Calculations on SrCd2Ga2 [I4/mmm] with PBEsol yield an out-of-plane (c-axis) ρλ product of 11.24 10⁻¹⁶ Ω m².